We ran r²SCAN on Ti₃PbN (space group #221) and found that its volume of the conventional unit cell is 76.25 Å³ and its number of formula units Z is 1.

We ran r²SCAN+rVV10 on ScInSiS (space group #156) and found that its volume of the conventional unit cell is 97.66 Å³, its number of formula units Z is 1 and its volume per atom is 24.41 Å³.

When Al₂AsN (space group #115) is calculated with GGA-PBE, the volume of the conventional unit cell is 64.79 Å³ and the number of atoms in the cell is 4.

We ran r²SCAN+SOC on ordered Pd₂AgMg₀.₅Zn₀.₅ (space group #123) and found that its volume of the conventional unit cell (8 atoms) is 122.5 Å³ and its volume per atom is 15.31 Å³.